Q: What does r2SCAN give for Cu2HgO4 in I41/a, No. 88 (T/K = 600)?
A: The frequency at 50% cumulative lattice thermal conductivity for 100 nm grains is 55 cm^-1 and the frequency at 90% cumulative lattice thermal conductivity for 100 nm grains is 316 cm^-1.

Q: What does r2SCAN give for TiFeRhGa in F-43m, No. 216 (T/K = 300)?
A: The frequency at 50% cumulative lattice thermal conductivity for 100 nm grains is 130 cm^-1 and the frequency at 90% cumulative lattice thermal conductivity for 100 nm grains is 227 cm^-1.

Q: What does r2SCAN give for La2B8O15 in P2/c, No. 13 (T/K = 600)?
A: The frequency at 50% cumulative lattice thermal conductivity for 100 nm grains is 171 cm^-1 and the frequency at 90% cumulative lattice thermal conductivity for 100 nm grains is 671 cm^-1.

Q: What does r²SCAN+U give for FeScTeO6 in P42nm, No. 102 (T/K = 300)?
A: The frequency at 50% cumulative lattice thermal conductivity for 100 nm grains is 109 cm^-1 and the frequency at 90% cumulative lattice thermal conductivity for 100 nm grains is 253 cm^-1.

Q: What does r²SCAN+rVV10 give for ReCl3 in R-3m (at 300 K)?
A: The frequency at 50% cumulative lattice thermal conductivity for 100 nm grains is 23 cm^-1 and the frequency at 90% cumulative lattice thermal conductivity for 100 nm grains is 66 cm^-1.

Task: estimate the r2SCAN result for double perovskite Sr2EuRuO6 (T/K = 600).
Answer: frequency at 50% cumulative lattice thermal conductivity for 100 nm grains 63 cm^-1 and frequency at 90% cumulative lattice thermal conductivity for 100 nm grains 178 cm^-1

Task: estimate the r²SCAN+U result for BaMn2(P2O7)2 in P-1 (at 600 K).
Answer: frequency at 50% cumulative lattice thermal conductivity for 100 nm grains 85 cm^-1 and frequency at 90% cumulative lattice thermal conductivity for 100 nm grains 507 cm^-1